DFT results

Ga2InNSb2 (space group Imm2) / DFT (r2SCAN) / lowest q = 0 optical phonon frequency ν_opt (minus sign if imaginary): 58.94 1/cm
monoclinic Cu4SnSiS6 (space group Cm, #8), under biaxial strain of -1.2% in the (001) plane / PET-OMat-S (machine-learned potential) / lowest q = 0 optical phonon frequency ν_opt (minus sign if imaginary): 58.19 1/cm
monoclinic Rb4Te3Se (space group Pm, #6) / PET-OMat-S (machine-learned potential) / lowest q = 0 optical phonon frequency ν_opt (minus sign if imaginary): 27.53 1/cm
cubic MnRhPtGa (space group F-43m, #216) / hybrid DFT (HSE06) / lowest q = 0 optical phonon frequency ν_opt (minus sign if imaginary): 148.8 1/cm
orthorhombic NbCr2C2N (space group Amm2, #38) / DFT (r2SCAN) / lowest q = 0 optical phonon frequency ν_opt (minus sign if imaginary): 271.6 1/cm
delafossite copper indium oxide (space group R-3m, #166), +1.2% shear deformation between [0001] and [1-100] / SOGGA / lowest q = 0 optical phonon frequency ν_opt (minus sign if imaginary): 124.0 1/cm
chalcopyrite copper aluminum ditelluride, under biaxial strain of +1.5% in the (100) plane / DFT (r2SCAN) / lowest q = 0 optical phonon frequency ν_opt (minus sign if imaginary): 61.97 1/cm
orthorhombic Ca2MgSbBi (space group Cmc21, #36) / DFT (PBEsol) / lowest q = 0 optical phonon frequency ν_opt (minus sign if imaginary): 44.40 1/cm
SiH3Cl (space group Cmc21), at 4 GPa / r2SCAN+D3(BJ) / lowest q = 0 optical phonon frequency ν_opt (minus sign if imaginary): 72.17 1/cm
trigonal MnPt3Ga2 (space group P-3m1, #164) / DFT (r2SCAN) (remark: not the ground state) / lowest q = 0 optical phonon frequency ν_opt (minus sign if imaginary): 72.05 1/cm
tetragonal CsKSe (space group P42/mmc, #131) / PET-OMat-S (machine-learned potential) / lowest q = 0 optical phonon frequency ν_opt (minus sign if imaginary): 41.30 1/cm
triclinic AgGaCl3Br (space group P1, #1), under uniaxial strain of +2% in the [100] direction, other dimensions fixed / hybrid DFT (HSE06) / lowest q = 0 optical phonon frequency ν_opt (minus sign if imaginary): 23.58 1/cm
tetragonal NOClF4 (space group I4cm, #108) / PBEsol+D3(BJ) / lowest q = 0 optical phonon frequency ν_opt (minus sign if imaginary): 43.50 1/cm
CsRb2MgBr5 (space group Immm), -1.5% biaxial strain in the (100) plane / r2SCAN+D3(BJ) / lowest q = 0 optical phonon frequency ν_opt (minus sign if imaginary): 38.78 1/cm / relative permittivity ε_r (electronic contribution, averaged over directions): 2.725 / n_avg (long-wavelength limit, mean over directions): 1.651
trigonal ZrTa5C6 (space group P-3m1, #164) / PET-OMat-S (machine-learned potential) / lowest q = 0 optical phonon frequency ν_opt (minus sign if imaginary): 71.61 1/cm
rhombohedral SrAg4P2 (space group R-3m, #166) / HISS / lowest q = 0 optical phonon frequency ν_opt (minus sign if imaginary): 44.98 1/cm
BaZnO2 (space group P3121) / DFT (PBEsol) / lowest q = 0 optical phonon frequency ν_opt (minus sign if imaginary): 69.27 1/cm / relative permittivity ε_r (electronic contribution, averaged over directions): 4.267 / n_avg (long-wavelength limit, mean over directions): 2.066 / refractive index difference n_e − n_o: 0.010
tetragonal TiTaNiGe5 (space group P4/mmm, #123) / DFT (PBEsol) / lowest q = 0 optical phonon frequency ν_opt (minus sign if imaginary): -101.0 1/cm
Sn2Ge3S2Se3 (space group R3m), -2.25% uniaxial strain along [0001] / DFT (PBEsol) (remark: doubtful: it relaxed to a cell whose proportions differ from the given one's by over 8%) / lowest q = 0 optical phonon frequency ν_opt (minus sign if imaginary): -52.55 1/cm
tetragonal ZrNbRu (space group I4mm, #107), using the TaNbRu cell parameters / PET-MAD-S 1.6 (machine-learned potential) / lowest q = 0 optical phonon frequency ν_opt (minus sign if imaginary): 185.2 1/cm
cubic Ti6PdPt (space group Pm-3, #200), under biaxial strain of +1.5% in the (110) plane / DFT (r2SCAN) / lowest q = 0 optical phonon frequency ν_opt (minus sign if imaginary): 119.7 1/cm
cubic calcium ferrate(IV) / DFT (PBEsol) / lowest q = 0 optical phonon frequency ν_opt (minus sign if imaginary): 116.4 1/cm
tetragonal ScPt2In (space group P4/mmm, #123) / hybrid DFT (HSE06) / lowest q = 0 optical phonon frequency ν_opt (minus sign if imaginary): 88.61 1/cm
chi-WCo3, uniaxial strain ε = -2% along [0001] / DFT (PBEsol) / lowest q = 0 optical phonon frequency ν_opt (minus sign if imaginary): 109.2 1/cm
TaMnCoAl (space group F-43m), at 4.5 GPa / DFT (PBEsol) / lowest q = 0 optical phonon frequency ν_opt (minus sign if imaginary): 212.6 1/cm / mean phonon thermal conductivity κ_ph at a temperature of 300 K: 25.03 W/(m·K) / mean phonon thermal conductivity κ_ph at 300 K, excluding phonon-isotope scattering: 25.03 W/(m·K)
L12 Ni3Sn / DFT-LDA / lowest q = 0 optical phonon frequency ν_opt (minus sign if imaginary): 149.4 1/cm
hexagonal HfTi2 (space group P6/mmm, #191) / vdW-DF3-opt2 / lowest q = 0 optical phonon frequency ν_opt (minus sign if imaginary): 132.1 1/cm
BaPdO3 (space group P63mc) / DFT (PBEsol) / lowest q = 0 optical phonon frequency ν_opt (minus sign if imaginary): 82.89 1/cm
ScBr2I (space group C2/m), at 2 GPa / HSE06+D3(BJ) / lowest q = 0 optical phonon frequency ν_opt (minus sign if imaginary): 54.62 1/cm
tetragonal Rb2MnCl4Br2 (space group I4/mmm, #139), using the K2MnCl4Br2 cell parameters / DFT (PBEsol) / lowest q = 0 optical phonon frequency ν_opt (minus sign if imaginary): 37.57 1/cm
orthorhombic CoCuAu8 (space group Cmmm, #65) / DFT (r2SCAN) (remark: not the ground state) / lowest q = 0 optical phonon frequency ν_opt (minus sign if imaginary): 35.98 1/cm
monoclinic silver bismuthate (space group C2/m, #12) / PET-OMAD-S (machine-learned potential) / lowest q = 0 optical phonon frequency ν_opt (minus sign if imaginary): 60.13 1/cm